CrCo2Ge (space group P4/mmm) / DFT (PBEsol) / cell volume (Z = 1): 45.82 Å³
Cs2PbF2Cl4 (space group I4/mmm) / hybrid DFT (HSE06) / unit cell volume (18 atoms): 563.1 Å³
Y6WO12 (space group R-3, rhombohedral) / DFT (r2SCAN) / volume of the conventional unit cell (hexagonal axes, 57 atoms): 769.5 Å³
TiAl3 (space group P4/mmm, tetragonal) / EAM (force field) / unit cell volume: 68.11 Å³ / number of atoms in the cell: 4
Ag8Si (space group I4/mmm, tetragonal) / MACE-MPA-0 (machine-learned potential) / volume of the unit cell: 316.5 Å³ / number of formula units Z: 2
Ga5N2AsSb2 (space group R3m) / HISS / unit-cell volume (hexagonal axes, 30 atoms): 591.7 Å³
DyCuOSe (space group P4/nmm, tetragonal) / SevenNet-l3i5 (machine-learned potential) / unit cell volume: 132.4 Å³ / number of atoms in the cell: 8
BaIn6Si2 (space group P4/mmm, tetragonal) / r2SCAN+SOC / unit-cell volume (Z = 1): 233.8 Å³
SnBi2Se4 (space group Cmme, orthorhombic) / GFN1-xTB (tight binding) / unit cell volume (28 atoms): 713.6 Å³
BaInF6 (space group P2/c, monoclinic) / DFT (r2SCAN) / unit cell volume: 245.4 Å³ / number of atoms in the cell: 16 / volume per atom: 15.34 Å³
Na4Br3Cl (space group Pm-3m, cubic) / PBEsol+D3(BJ) / unit-cell volume: 190.0 Å³ / number of formula units Z: 1
Sr5N3 (space group C2/m, monoclinic) / r2SCAN+rVV10 / conventional cell volume (16 atoms): 412.8 Å³
Mg2InB3 (space group P-3m1) / DFT (r2SCAN) / unit cell volume (12 atoms): 152.2 Å³ / volume per atom: 12.68 Å³
NbCrPt6 (space group P-6m2, hexagonal) / DFT (PBEsol) / unit cell volume: 119.7 Å³ / number of atoms in the cell: 8
La5Se4S4 (space group I-4, tetragonal) / r2SCAN+rVV10 / unit-cell volume (Z = 2): 697.8 Å³
Zn2ZrTiO6 (space group C2/m, monoclinic) / rigid-ion Morse (force field) / volume of the unit cell: 248.9 Å³ / number of formula units Z: 2
calcite-type FeBO3 / HSEsol / cell volume (hexagonal axes): 261.9 Å³ / number of atoms in the cell: 30 / volume per atom: 8.730 Å³
Bi2NiMnO6 (space group C2/c, monoclinic) / r2SCAN+U / unit cell volume (Z = 4): 469.6 Å³
Nb2WSi4Ge2 (space group C2, monoclinic) / DFT (PBEsol) / unit cell volume: 261.0 Å³ / number of atoms in the cell: 18 / volume per atom: 14.50 Å³
Mg2SiTe4 (space group I-42m, tetragonal) / SevenNet-0 (machine-learned potential) (remark: doubtful: it relaxed to a cell whose proportions differ from the given one's by over 8%) / unit-cell volume: 478.2 Å³ / number of formula units Z: 2
WHfTe4 (space group Cm, monoclinic) / rVV10 / cell volume V: 337.7 Å³ / number of formula units Z: 2
LaAgGa2In (space group F222, orthorhombic) / MACE-MPA-0 (machine-learned potential) / volume of the unit cell: 448.0 Å³ / number of atoms in the cell: 20
Gd2PuO6 (space group P-3m1, trigonal) / DFT (r2SCAN) / volume of the conventional unit cell: 117.5 Å³ / number of atoms in the cell: 9 / volume per atom: 13.05 Å³
TiNi4Al5 (space group P4/mmm, tetragonal) / DFT (r2SCAN) / volume of the unit cell: 125.9 Å³ / number of formula units Z: 1